Simulation summary

Calculations on an Y_Au center in rhombohedral Au1 S2 Y1 (R-3m, rhombohedral) with r2SCAN+rVV10 with HSE06 band edges (remark: further charges may be stable) yield a unpaired electrons (charge +2) of 0.00, a unpaired electrons (charge +1) of 1 and a unpaired electrons (charge 0) of 0.00.
Calculations on B1 calcium oxide with r2SCAN+rVV10 yield an energy of formation of -3.3 eV per atom. Experimentally, it has a formation enthalpy of -151.9 kcal/mol (cubic).
Calculations on tetragonal Cs1 I4 K1 Sr1 (I4mm, tetragonal) with hybrid DFT (HSE06) yield a computed least direct gap of 4.61 eV, a computed band gap with spin-orbit coupling of 4.30 eV and a computed least direct gap with spin-orbit coupling of 4.30 eV.
With DFT (r2SCAN), we obtain for triclinic Ag1 F6 Pt1 (P-1, triclinic) (for T = 300 K) a median free path (heat carriers) of 7.4 nm, a median speed (heat carriers) of 1.9 km/s and a median lifetime (heat carriers) of 3.7 ps.
With hybrid DFT (HSE06), we obtain for Hf substituting for Nb in Nb3Rh (Pm-3n) (1 in 24) (remark: doubtful: it includes the strain energy of another functional's geometry) a substitution energy of -0.1 eV.
Calculations on trigonal calcium hydrosulfide (Ca(SH)2) (P-3m1, trigonal) with r2SCAN+rVV10 shifted to the HSE06 gap yield a refractive index at 589 nm (across c) of 1.90 and a refractive index at 589 nm (along c) of 1.89.
With DFT (r2SCAN), we obtain for TiO(IO3)2 (Cmc21) (remark: signs depend on the cell's orientation) a second-harmonic coefficient (d33) of -21.0 pm/V, a second-harmonic coefficient (d31) of -2.14 pm/V and a second-harmonic coefficient (d32) of -0.94 pm/V.
Calculations on monoclinic As2 Na1 S3 (Cm, monoclinic) with r2SCAN+rVV10 yield a mean electron mass of 0.86 electron masses.
With the study of a defect (r2SCAN+rVV10, against HSE06's band edges), we obtain for a H_i center in 2H-AuAlO2 (P6_3/mmc, hexagonal) a defect's formation energy in mid-gap, under the growth that favours it of 2.80 eV.
With DFT (r2SCAN), we obtain for BaNb4O11 (P6322) an electrons per atom (filled shells, Ba 5p) of 5.9, a band centre from the valence band top (filled shells, Ba 5p) of -9.42 eV, an electrons per atom (filled shells, Nb 4d) of 2.5, a band centre from the valence band top (filled shells, Nb 4d) of -3.51 eV, an electrons per atom (filled shells, O 2p) of 4.9 and a band centre from the valence band top (filled shells, O 2p) of -2.14 eV.
With DFT (r2SCAN), we obtain for tetragonal Au1 Y5 Zn2 (I4/mcm, tetragonal) a mean Bader charge (Y) of 1.34 e, a mean Bader charge (Au) of -3.01 e and a mean Bader charge (Zn) of -1.83 e.
Calculations on Bi17W3O34 (P1) with r2SCAN+U+rVV10 (remark: without LO-TO splitting) yield a top optical phonon of 874 cm⁻¹.
Calculations on monoclinic Hf1 Li2 Se5 Sr2 (C2/m, monoclinic) with hybrid DFT (HSE06) yield a volume of 24 Å³ per atom.
Calculations on holes in LaZnPO (P4/nmm) with HSE06 with spin–orbit coupling yield a Seebeck coefficient at 300 K (doping 1e+18 per cm³) of 535 μV/K, a Seebeck coefficient at 300 K (doping 1e+19 per cm³) of 342 μV/K, a Seebeck coefficient at 300 K (doping 1e+20 per cm³) of 174 μV/K and a Seebeck coefficient at 300 K (doping 1e+21 per cm³) of 44 μV/K.
With r2SCAN+rVV10, we obtain for Tb6FeBi2 (P-62m) a shear modulus of 31 GPa and a Young's modulus of 79 GPa.
Calculations on orthorhombic F4 O4 Ti3 (C222, orthorhombic) with r2SCAN+U yield a volume of 12 Å³ per atom.
With hybrid DFT (HSE06), we obtain for orthorhombic B1 F7 Sn2 (Pnma, orthorhombic) an electronic permittivity of 2.60, a refractive index of 1.61, a birefringence of 0.020, a reflectance below the gap of 0.055 and an electronic polarisability of 12.7 Å³ per formula unit.
Calculations on cubic Ni1 Ru1 Sc1 Sn1 (F-43m, cubic) with DFT (r2SCAN) yield a permittivity at 633 nm (ε1) of 6.8 and a permittivity at 633 nm (ε2) of 18.
With r2SCAN with spin–orbit coupling, we obtain for electrons in Ca2MgSi2O7 (P-421m) a Seebeck coefficient at 300 K (doping 1e+18 per cm³) of -404 μV/K, a Seebeck coefficient at 300 K (doping 1e+19 per cm³) of -213 μV/K and a Seebeck coefficient at 300 K (doping 1e+20 per cm³) of -69 μV/K.
Calculations on Sn2Se3S (P-1) with hybrid DFT (HSE06) yield a computed least direct gap of 1.20 eV, a computed band gap with spin-orbit coupling of 1.07 eV and a computed least direct gap with spin-orbit coupling of 1.12 eV.
Calculations on monoclinic Ca9(OH)16Te·H2O (Cm, monoclinic) with r2SCAN+rVV10 yield an energy of formation of -1.9 eV per atom.
With r2SCAN+U, we obtain for Na3Fe2PdO6 (C2/m) a distance to the next valence band of its spin of 0.58 eV.
Calculations on orthorhombic Co1 Ga2 Gd1 (Cmmm, orthorhombic) with DFT (r2SCAN) yield a largest spin moment within a sphere of 7.11 μB.
Calculations on tetragonal Cd2 Hg2 Se5 Zn1 (I-4m2, tetragonal) with HSE06 with spin–orbit coupling yield a undoped conductivity over relaxation time (a, 600 K) of 0.0046 ×10¹⁸ per Ω m s, a undoped conductivity over relaxation time (a, 900 K) of 0.078 ×10¹⁸ per Ω m s, a undoped conductivity over relaxation time (c, 600 K) of 0.0039 ×10¹⁸ per Ω m s and a undoped conductivity over relaxation time (c, 900 K) of 0.064 ×10¹⁸ per Ω m s.
Calculations on tetragonal Cu2 Li1 Se4 V1 (P-42m, tetragonal) with DFT (r2SCAN) (remark: without LO-TO splitting) yield a top optical phonon of 413 cm⁻¹.
With DFT (r2SCAN), we obtain for orthorhombic BeSiN2 (Pna21) a nearest neighbours (Si–N) of 1.73 Å and a nearest neighbours (Be–N) of 1.76 Å.
With DFT (r2SCAN), we obtain for orthorhombic Mg5 Pd6 Sn1 (Cmmm, orthorhombic) a shear modulus of 30.1 GPa, a Young's modulus of 82.8 GPa, a Poisson ratio of 0.38, a density of 7.57 g/cm³, a hydrostatic bulk modulus of 110 GPa and a universal anisotropy index of 7.2.
Calculations on monoclinic ruthenium diselenide (RuSe2) (C2/m, monoclinic) with r2SCAN+rVV10 yield an interband ε2 (3 eV) of 15 and an interband ε2 (5 eV) of 9.0.
Calculations on monoclinic ordered Sc2Se0.5S2.5 (C2/m, monoclinic) with DFT (r2SCAN) yield a shear modulus of 34.7 GPa, a Young's modulus of 86.5 GPa, a Poisson ratio of 0.25, a density of 3.14 g/cm³, a hydrostatic bulk modulus of 52.8 GPa and a universal anisotropy index of 0.86.
With r2SCAN+rVV10 with HSE06 band edges, we obtain for hexagonal GaN (11-20) deposited on zinc-blende BN (110) a valence offset (film less substrate) of 0.738 eV and a conduction offset (film less substrate) of -1.85 eV.
Calculations on monoclinic Cl6 Te4 U1 (C2/m, monoclinic) with r2SCAN+rVV10 yield a mean Bader charge (U) of 2.42 e, a mean Bader charge (Te) of 0.35 e and a mean Bader charge (Cl) of -0.64 e.
With DFT (r2SCAN), we obtain for hexagonal B2 Co3 Hf1 (P6/mmm, hexagonal) a resistivity times mean free path along worst axis of 23.8 ×10⁻¹⁶ Ω m².